## bismuth telluride chloride [P6<sub>3</sub>mc]
BEEF-vdW results
unit cell volume: 222.0 Å³
number of atoms in the cell: 6
volume per atom: 37.00 Å³

## Ba<sub>4</sub>NaB<sub>3</sub>N<sub>6</sub> [Im-3m]
PET-OMat-S (machine-learned potential) results
unit cell volume (28 atoms): 510.3 Å³

## NiMnO<sub>2</sub> [P4/mmm]
rigid-ion Morse (force field) results
remark: not the ground state
unit cell volume: 40.18 Å³
number of atoms in the cell: 4

## TiAsS [Immm]
r2SCAN+rVV10 results
unit cell volume (Z = 4): 199.8 Å³

## Hf3NbO [Pm-3m]
r2SCAN results
unit cell volume (5 atoms): 87.65 Å³

## AuHf [P4/mmm]
PBEsol+SOC results
unit cell volume: 36.96 Å³
number of atoms in the cell: 2

## ScYC<sub>3</sub>N<sub>6</sub> [Cm]
MACE-MPA-0 (machine-learned potential) results
unit cell volume (Z = 2): 268.9 Å³

## Au2ZnGeTe4 [I-4]
BEEF-vdW results
unit cell volume (16 atoms): 509.1 Å³

## Ta<sub>4</sub>C<sub>3</sub>P [R-3m]
PET-OMat-S (machine-learned potential) results
unit cell volume (hexagonal axes): 299.7 Å³
number of formula units Z: 3
volume per atom: 12.49 Å³

## Ca<sub>2</sub>PN<sub>3</sub> [Cmc2<sub>1</sub>]
r2SCAN results
unit cell volume (Z = 4): 330.0 Å³

## Pt<sub>2</sub>ZrSi<sub>2</sub> [I4/mmm]
r2SCAN results
unit cell volume: 160.4 Å³
number of formula units Z: 2

## ZnMg<sub>2</sub>O<sub>3</sub> [P2/m]
PBEsol results
unit cell volume (12 atoms): 113.7 Å³

## HfInSbS<sub>5</sub> [Pnma]
r2SCAN results
unit cell volume: 726.1 Å³
number of atoms in the cell: 32

## GaLiNaSbS<sub>4</sub> [P2/m]
r2SCAN results
unit cell volume: 155.1 Å³
number of atoms in the cell: 8

## GeTi<sub>3</sub>O<sub>8</sub> [P312]
PET-OMat-S+D3(BJ) (machine-learned potential) results
unit cell volume: 530.8 Å³
number of formula units Z: 2

## AlCu<sub>2</sub>La [R-3m]
PET-MAD-S 1.6 (machine-learned potential) results
unit cell volume (hexagonal axes): 234.9 Å³
number of atoms in the cell: 12

## Cs2NaGdH2F4 [P-3m1]
HSE06 results
unit cell volume: 592.2 Å³
number of atoms in the cell: 30

## BiLiS<sub>2</sub> [R-3m]
WC results
unit cell volume (hexagonal axes): 331.2 Å³
number of atoms in the cell: 12

## Cd<sub>3</sub>Mg<sub>2</sub>S<sub>4</sub>Se [Imm2]
PBEsol results
unit cell volume (20 atoms): 489.5 Å³

## IrNaS<sub>2</sub> [R-3m]
r2SCAN results
unit cell volume (hexagonal axes): 213.0 Å³
number of atoms in the cell: 12
volume per atom: 17.75 Å³

## ordered Ba0.5Ca0.5O2 [P-1]
PBE0 results
unit cell volume (6 atoms): 90.72 Å³

## CoAu2In2 [P3m1]
r2SCAN results
unit cell volume (5 atoms): 96.17 Å³
volume per atom: 19.23 Å³

## Nb<sub>3</sub>BiNa<sub>11</sub>KO<sub>16</sub> [C2]
r2SCAN results
unit cell volume (64 atoms): 818.6 Å³

## Lu<sub>2</sub>N [P6<sub>3</sub>mc]
PBEsol results
unit cell volume: 109.4 Å³
number of atoms in the cell: 6

## NbScLu<sub>2</sub>O<sub>7</sub> [Cmcm]
r2SCAN results
unit cell volume (44 atoms): 539.3 Å³

## W<sub>2</sub>TlKCs<sub>2</sub>S<sub>8</sub> [Pmc2<sub>1</sub>]
HSE06+D3 results
unit cell volume (Z = 2): 813.4 Å³
volume per atom: 29.05 Å³

## Al<sub>4</sub>SbAs<sub>3</sub> [P-43m]
r2SCAN results
unit cell volume (8 atoms): 195.5 Å³
volume per atom: 24.44 Å³

## hexagonal cadmium(II) telluride
r2SCAN+rVV10 results
unit cell volume (4 atoms): 138.6 Å³
volume per atom: 34.66 Å³

## NbTi<sub>2</sub>HfN<sub>4</sub> [P3m1]
MACE-MPA-0 (machine-learned potential) results
unit cell volume: 82.79 Å³
number of atoms in the cell: 8
volume per atom: 10.35 Å³

## SrMg2F6 [P-31m]
PET-MAD-S 1.6+D3(BJ) (machine-learned potential) results
unit cell volume (9 atoms): 121.3 Å³

## FeVTa<sub>2</sub> [Fm-3m]
PBEsol results
unit cell volume (16 atoms): 229.4 Å³

## Hf<sub>3</sub>S<sub>4</sub>Se<sub>2</sub> [Cm]
rVV10 results
unit cell volume: 428.1 Å³
number of atoms in the cell: 18